First-principles data

crystal  symmetry  theory  mean Bader charge (Sr) [e]  mean Bader charge (La) [e]  mean Bader charge (Pd) [e]
Sr2LaPd2  P4/mbm  r²SCAN  1.21  0.67  -1.55